r²SCAN+U run on Lu2MgCrO6 (space group P-1) finished: me* = 5.10 m_e
r²SCAN with HSE06 band edges run on barylite-1O (BaBe2Si2O7), K_Ba defect (remark: further charges may be stable) finished: zero-phonon energy for electron capture at a centre of charge 0 = 6.01 eV, reorganisation energy λ for electron capture by a centre of charge 0 = 1.36 eV, mean phonon energy ħω for electron capture at q = 0 = 89 meV, lower limit on the Huang–Rhys factor for electron capture by a center of charge 0 = 15.3, classical electron capture barrier ΔEb (initial charge 0) = 3.97 eV, free-to-bound emission peak (radiative electron capture, initial q = 0) = 4.65 eV
r²SCAN run on Sr2Au3ZnGe4 (space group P-4m2) finished: ε2^inter(0.5 eV) = 86, ε2^inter(0.75 eV) = 36, ε2^inter(1 eV) = 24, ε2^inter(1.25 eV) = 20, ε2^inter(1.5 eV) = 16, ε2^inter(2 eV) = 11
HSE06 run on Pt2AgAu (space group P2/m), +1% biaxial strain in the (001) plane finished: lowest Γ-point phonon frequency excluding acoustic modes (imaginary reported as negative) = 69.84 cm-1
r²SCAN run on La2Au2Ge3 (space group Cmcm) finished: electron occupation of the 4s subshell per germanium atom = 1.4, normalized first moment of the occupied Ge 4s projected density of states about EF = -8.94 eV, electron occupation of the 4p subshell per germanium atom = 2.9, normalized first moment of the occupied Ge 4p projected density of states about EF = -3.26 eV
HSE06 run on CoCu7 (space group Fm-3m) (remark: not the ground state) finished: density of states within about 0.2 eV of the Fermi energy = 0.244 states/eV per atom, spin polarization near the Fermi level = 1.39 %, largest on-site spin moment = 2.050 μB
r²SCAN with HSE06 band edges run on 2H-CuScO2 (space group P63/mmc) finished: p-type pinning energy E_pin(p) − E_VBM = -0.46 eV, n-type pinning energy below the conduction band minimum = 1.79 eV
r²SCAN+rVV10 run on RbHg3Cl7 (space group C2/m) finished: energy above the convex hull = 23 meV per atom, cohesive energy per atom = 2.23 eV/atom, D_calc = 5.22 g/cm³, formation energy per atom including spin-orbit coupling = -1.108 eV/atom
MACE-MPA-0+D3(BJ) (machine-learned potential) run on M-fergusonite LuNbO4 finished: heat of formation = -3.35 eV/atom
r²SCAN run on BiMoO4 (space group Cmcm), (010) face, half a plane of O termination above MoO finished: surface formation energy = 1.24 J m⁻²
r²SCAN run on Sr2SnO4 (space group Pbam), at 600 K finished: median phonon mean free path for heat conduction = 25 nm, median group velocity vg of the heat carriers = 3.0 km s⁻¹, median heat-carrier lifetime = 7.1 ps
r²SCAN run on Tc2GaAlGe2 (space group P4mm), (001) face (remark: may be polar) finished: surface formation energy = 1.54 J m⁻²